{"compound": "Fe3(BO3)F3", "space_group": "P63/m", "method": "r2SCAN+U", "EFG Vzz (Fe) [×10²¹ V/m²]": 15.6, "EFG asymmetry (Fe)": 0.36, "EFG Vzz (B) [×10²¹ V/m²]": 2.75, "EFG asymmetry (B)": 0.00, "B NQCC (absolute value) [MHz]": 2.70, "frequency of the uppermost B NQR line [MHz]": 1.35}
{"compound": "Ga4BAs5", "space_group": "R3m", "system": "+1% uniaxial strain along [11-20], other dimensions held", "method": "PBEsol", "lowest optical phonon frequency at Γ (imaginary shown as negative) [cm^-1]": 45.56}